Computed values

At the r2SCAN+rVV10 with HSE06 band edges level, F-43m ZnS(110) on Pm-3m K3AuO(110) shows a valence band offset of ZnS with respect to K₃AuO of -0.54 eV and a conduction band offset of ZnS with respect to K₃AuO of 1.46 eV.

According to DFT (r2SCAN), C at the B position in YRh₂NiB (No. 10) (1/6 substitution) has a substitution energy E_sub of 1.60 eV.